{"formula": "AlSiCN", "sg": "P3m1", "case": "-0.8% uniaxial strain along [11-20]", "xc": "LDA", "calculated band gap [eV]": 3.15}